Crystal & Space group & Method & Result \\
\hline
CaMgSi & P21/m & r2SCAN meta-GGA & conventional cell volume (18 atoms) 410.2 Å³; volume per atom 22.79 Å³ \\
LiMg$_{2}$In$_{3}$ & Pmma, orthorhombic & DFT (PBEsol) & cell volume V (12 atoms) 257.8 Å³ \\
Mo$_{2}$GaC MAX phase & P6$_{3}$/mmc, hexagonal & PET-MAD-S 1.6 (machine-learned potential) & volume of the conventional unit cell 106.3 Å³; number of atoms in the cell 8; volume per atom 13.28 Å³ \\
Sr$_{2}$MgB$_{2}$O$_{6}$ & C2/m, monoclinic & DFT (PBEsol) & unit cell volume 246.2 Å³; number of formula units Z 2; volume per atom 11.19 Å³ \\